Simulation summary

formula	space group	system	theory	result
cubic Tm-Al compound TmAl<sub>2</sub>	Fd-3m, cubic	(111) surface, 3 Al termination above Tm and, on the other side, Tm termination above Al	r2SCAN meta-GGA	average surface energy of the two slab faces 1.43 J/m2; mean tensile surface stress averaged over in-plane directions 1.4 N/m
Cs3La2NpSe6	C2/m	-	r2SCAN+rVV10	EFG V<sub>zz</sub> (La) 4.78 ×10²¹ V/m²; EFG asymmetry parameter η at the La site 0.04; magnitude of e²qQ/h at the La site 23.8 MHz; maximum lanthanum nuclear quadrupole resonance (NQR) frequency 5.10 MHz